formula	symmetry	functional	result
Ho2Zn17	R-3m	DFT (r2SCAN)	mean Bader charge on holmium atoms 1.53 e; mean Bader charge on zinc atoms -0.18 e
InAlO3	P6_3/mmc	DFT (r2SCAN)	splitting of the top two valence bands 0.12 eV
Ta2FePtSn2	I-42d	DFT (r2SCAN)	elastic modulus c11 293 GPa; elastic modulus c12 131 GPa; elastic modulus c13 123 GPa; elastic modulus c33 295 GPa; elastic modulus c44 81.9 GPa; elastic modulus c66 75.0 GPa
Rb5KO2Te	P4/mmm	HISS	cell volume per atom 37.7 Å³/atom